Q: What does r2SCAN+rVV10, against HSE06's band edges give for the selenium self-interstitial (Seᵢ) in trigonal Sr₂Bi₂Se₅ (No. 164)?
A: The donor ionization energy is 0.89 eV and the trap depth of the deepest defect level, relative to the nearest band edge is 0.35 eV.

Task: estimate the r2SCAN+rVV10, against HSE06's band edges result for Ge on Te's site in HgBeTe2 (I-42d).
Answer: donor ionization energy 1.83 eV, acceptor level above the VBM 0.43 eV and trap depth of the deepest defect level, relative to the nearest band edge 0.77 eV